Calculated properties

ScNiGa [No. 189] (+1.5% axial strain in the [1-100] direction) was studied in DFT (PBEsol), where its applied uniaxial stress (σ > 0 for tension) equals 1.679 GPa.

Ca2Pt5AuAl4 [No. 65] (+1.5% axial strain in the [001] direction) was studied in optB88-vdW, where its applied uniaxial stress (σ > 0 for tension) equals 3.048 GPa.